BaTa2O6 (space group P-31m), +1.6% biaxial strain in the (0001) plane, other dimensions held
functional: GGA-PBEsol
calculated band gap Eg: 4.12 eV
measured: unstrained BaTa2O6 (orthorhombic): band gap 4.1 eV

Bi5ZnSr2 (space group No. 107)
functional: r2SCAN+rVV10
imaginary part of the interband dielectric function at 3 eV: 8.7
imaginary part of the interband dielectric function at 5 eV: 5.5

perovskite-type Rh3PrB
functional: r²SCAN
incompressibility: 182 GPa

AlLiNa2H6 (space group No. 148)
functional: r²SCAN
Li quadrupolar coupling constant CQ (absolute value): 0.0094 MHz
maximum lithium nuclear quadrupole resonance (NQR) frequency: 0.0047 MHz
EFG Vzz (Al): -0.008 ×10²¹ V/m²
ηQ(Al): 0.00
Al quadrupolar coupling constant CQ (absolute value): 0.029 MHz
maximum aluminum nuclear quadrupole resonance (NQR) frequency: 0.009 MHz